Q: What does r²SCAN give for AlAsO4 (space group Cmmm) (at 600 K)?
A: The phonon frequency below which 50% of the heat is carried is 155 cm^-1 and the phonon frequency below which 90% of the heat is carried is 442 cm^-1.

Task: estimate the r²SCAN result for InAl$_{2}$BN$_{4}$ (space group P-42m) (+1.2% [001] uniaxial strain).
Answer: mean transverse normal strain -0.368 %

Task: estimate the r²SCAN result for NiInTaSe3 (space group P21/m).
Answer: D(E$_{F}$) 0.11 per eV per atom

Task: estimate the r²SCAN result for Sr$_{8}$In$_{2}$Ga (space group C2/m).
Answer: partial DOS of Sr 4d states at E$_{F}$ per eV and Sr atom 0.26, partial DOS of In 5s states at E$_{F}$ per eV and In atom 0.008, partial DOS of In 5p states at E$_{F}$ per eV and In atom 0.18, partial DOS of Ga 4s states at E$_{F}$ per eV and Ga atom 0.008 and partial DOS of Ga 4p states at E$_{F}$ per eV and Ga atom 0.22

Q: What does r2SCAN+rVV10 give for NpIClF (space group R3m)?
A: The first-neighbor distance r(Np–F) is 2.41 Å, the first-neighbor distance r(Np–Cl) is 2.94 Å and the first-neighbor distance r(I–F) is 3.28 Å.

Q: What does r2SCAN+rVV10 give for C7H6AgNO2 (space group Pna21)?
A: The N 2p orbital occupancy per atom is 4.1, the occupied N 2p band centre relative to the VBM is -6.45 eV, the H 1s orbital occupancy per atom is 0.6 and the occupied H 1s band centre relative to the VBM is -6.84 eV.

Task: estimate the r²SCAN result for Ca3MgAg4 (space group P4/mmm).
Answer: intensity reflection coefficient at 450 nm 72 %, intensity reflection coefficient at 550 nm 78 %, intensity reflection coefficient at 633 nm 80 % and intensity reflection coefficient at 650 nm 81 %

Q: What does r²SCAN give for LaCo2Al9 (space group P6/mmm)?
A: The bulk elastic modulus is 100 GPa.

Task: estimate the r2SCAN shifted to the HSE06 gap result for ABW-type LiZnPO$_{4}$·H$_{2}$O.
Answer: direct optical absorption onset E$_{onset}$ at 1 μm⁻¹ 7.08 eV, theoretical E$_{onset}$ − E$_{g}$ 0.86 eV, direct optical absorption onset E$_{onset}$ at 10 μm⁻¹ 7.64 eV, direct-transition absorption coefficient α(589 nm) 0.00 per μm and theoretical maximum power conversion efficiency of a 0.5 μm thick solar cell from direct absorption 0.0 %

Task: estimate the r2SCAN with HSE06 band edges result for Cd on Sb's site in CdSbS2Cl (space group Pnma) (in the growth that favours it most) (remark: further charges may be stable).
Answer: charge-state -1 formation energy (E$_{F}$ at the VB maximum) 1.75 eV

Task: estimate the r2SCAN with HSE06 band edges result for Si$_{i}$ in 6H-silicon carbide (remark: further charges may be stable).
Answer: (4+/2+) CTL above the VBM 1.25 eV, (4+/2+) CTL below the CBM 1.67 eV, (2+/+) CTL above the VBM 2.49 eV, (2+/+) CTL below the CBM 0.42 eV, (+/0) CTL above the VBM 2.50 eV and (+/0) CTL below the CBM 0.41 eV

Task: estimate the r²SCAN result for MgVSn4 (space group I4/mcm).
Answer: V 3d orbital occupancy per atom 4.0, occupied V 3d band center relative to the Fermi level -1.33 eV, Sn 5s orbital occupancy per atom 1.6, occupied Sn 5s band center relative to the Fermi level -6.96 eV, Sn 5p orbital occupancy per atom 2.8 and occupied Sn 5p band center relative to the Fermi level -2.87 eV